Calculated properties

r2SCAN+U run on rhombohedral Mg2MnHfO6 in R3, no. 146 finished: number of 3d electrons per manganese atom in filled states = 4.8, centroid of the occupied Mn 3d PDOS (E_VBM = 0) = -3.58 eV, number of 5d electrons per hafnium atom in filled states = 1.7, centroid of the occupied Hf 5d PDOS (E_VBM = 0) = -3.23 eV, number of 2p electrons per oxygen atom in filled states = 5.1, centroid of the occupied O 2p PDOS (E_VBM = 0) = -2.14 eV
r²SCAN run on PrAuGe in P63mc finished: number of 4p electrons per germanium atom in filled states = 3.2, occupied Ge 4p band center relative to the Fermi level = -2.74 eV
r2SCAN+U run on brownmillerite Ca2Co2O5 in Pbcm, no. 57 finished: number of 3d electrons per cobalt atom in filled states = 7.0, occupied Co 3d band center relative to the Fermi level = -3.85 eV, number of 2p electrons per oxygen atom in filled states = 5.2, occupied O 2p band center relative to the Fermi level = -2.72 eV
r²SCAN run on cubic Mn2TiSn in Fm-3m, no. 225 finished: number of 5p electrons per tin atom in filled states = 3.5, occupied Sn 5p band center relative to the Fermi level = -3.58 eV
r2SCAN+rVV10 run on monoclinic Tl3La2CeS6 in C2/m, no. 12 finished: number of 6s electrons per thallium atom in filled states = 1.9, centroid of the occupied Tl 6s PDOS (E_VBM = 0) = -5.25 eV, number of 6p electrons per thallium atom in filled states = 0.9, number of 5d electrons per lanthanum atom in filled states = 1.7, number of 4f electrons per lanthanum atom in filled states = 0.2, centroid of the occupied La 4f PDOS (E_VBM = 0) = -2.56 eV
r²SCAN run on ZrTiAsP in P-6m2 finished: number of 4p electrons per arsenic atom in filled states = 3.8, occupied As 4p band center relative to the Fermi level = -3.27 eV, number of 3p electrons per phosphorus atom in filled states = 3.8, occupied P 3p band center relative to the Fermi level = -4.12 eV
r²SCAN run on rhombohedral AgTiS2 in R-3m, no. 166 finished: number of 4d electrons per silver atom in filled states = 9.8, occupied Ag 4d band center relative to the Fermi level = -4.67 eV, number of 3d electrons per titanium atom in filled states = 2.8, occupied Ti 3d band center relative to the Fermi level = -3.20 eV, number of 3p electrons per sulfur atom in filled states = 4.7, occupied S 3p band center relative to the Fermi level = -4.15 eV
r2SCAN+rVV10 run on orthorhombic CsSrGaSe3 in Cmcm, no. 63 finished: number of 5p electrons per cesium atom in filled states = 6.0, centroid of the occupied Cs 5p PDOS (E_VBM = 0) = -7.93 eV, number of 4s electrons per gallium atom in filled states = 1.1, centroid of the occupied Ga 4s PDOS (E_VBM = 0) = -6.63 eV, number of 4p electrons per gallium atom in filled states = 1.8, number of 4p electrons per selenium atom in filled states = 4.9
r²SCAN run on Hf6CoGe2 in P-62m finished: number of 4p electrons per germanium atom in filled states = 3.1, occupied Ge 4p band center relative to the Fermi level = -2.94 eV
r2SCAN+rVV10 run on monoclinic UCl2F2 in C2/m, no. 12 finished: number of 6d electrons per uranium atom in filled states = 1.3, centroid of the occupied U 6d PDOS (E_VBM = 0) = -4.96 eV, number of 5f electrons per uranium atom in filled states = 2.7, centroid of the occupied U 5f PDOS (E_VBM = 0) = -1.14 eV, number of 3p electrons per chlorine atom in filled states = 5.3, centroid of the occupied Cl 3p PDOS (E_VBM = 0) = -3.21 eV
r²SCAN run on orthorhombic YScCo2Al in Imm2, no. 44 finished: number of 4d electrons per yttrium atom in filled states = 2.3, occupied Y 4d band center relative to the Fermi level = -2.22 eV, number of 3d electrons per scandium atom in filled states = 1.8, occupied Sc 3d band center relative to the Fermi level = -1.76 eV, number of 3d electrons per cobalt atom in filled states = 7.9, occupied Co 3d band center relative to the Fermi level = -1.92 eV
r²SCAN run on orthorhombic Ba2PtSi3 in Fmmm, no. 69 finished: number of 5p electrons per barium atom in filled states = 6.0, occupied Ba 5p band center relative to the Fermi level = -13.45 eV, number of 5d electrons per platinum atom in filled states = 9.2, occupied Pt 5d band center relative to the Fermi level = -3.29 eV, number of 3p electrons per silicon atom in filled states = 3.3, occupied Si 3p band center relative to the Fermi level = -2.75 eV
r²SCAN run on rhombohedral CuRhS2 in R-3m, no. 166 finished: number of 3d electrons per copper atom in filled states = 9.7, centroid of the occupied Cu 3d PDOS (E_VBM = 0) = -1.89 eV, number of 4d electrons per rhodium atom in filled states = 7.8, centroid of the occupied Rh 4d PDOS (E_VBM = 0) = -2.53 eV, number of 3p electrons per sulfur atom in filled states = 4.5, centroid of the occupied S 3p PDOS (E_VBM = 0) = -3.84 eV
r²SCAN run on tetragonal IrPt4Zn5 in P4/mmm, no. 123 finished: number of 5d electrons per iridium atom in filled states = 8.4, occupied Ir 5d band center relative to the Fermi level = -2.34 eV, number of 5d electrons per platinum atom in filled states = 9.3, occupied Pt 5d band center relative to the Fermi level = -3.33 eV, number of 3d electrons per zinc atom in filled states = 10, occupied Zn 3d band center relative to the Fermi level = -7.28 eV
r2SCAN+rVV10 run on triclinic C14H22Cl4N2NiO10 in P-1, no. 2 finished: number of 2p electrons per nitrogen atom in filled states = 2.8, centroid of the occupied N 2p PDOS (E_VBM = 0) = -4.93 eV, number of 1s electrons per hydrogen atom in filled states = 0.5, centroid of the occupied H 1s PDOS (E_VBM = 0) = -6.15 eV, number of 3d electrons per nickel atom in filled states = 8.2, centroid of the occupied Ni 3d PDOS (E_VBM = 0) = -1.12 eV
r²SCAN run on cubic Lu2Ru2O7 in Fd-3m, no. 227 finished: number of 2p electrons per oxygen atom in filled states = 4.9, centroid of the occupied O 2p PDOS (E_VBM = 0) = -4.40 eV